| Compound | Space group | Functional | Heat capacity at constant pressure at 300 K by PBEsol [J/(mol K)] |
|---|---|---|---|
| ScCo2B2 | I4/mmm | PBEsol, quasi-harmonic to first order, at constant pressure, with the electrons' part, if any | 99.5 |
| cubic Mg₄B₆O₁₂Te | I4̄3m, cubic | PBEsol, quasi-harmonic to first order, at constant pressure, with the electrons' part, if any | 334 |
| Tb4PtGa12 | Im-3m | PBEsol, quasi-harmonic to first order, at constant pressure, with the electrons' part, if any | 422 |
| TlRaO3 | Pm-3m | PBEsol, quasi-harmonic to first order, at constant pressure, with the electrons' part, if any | 123.5 |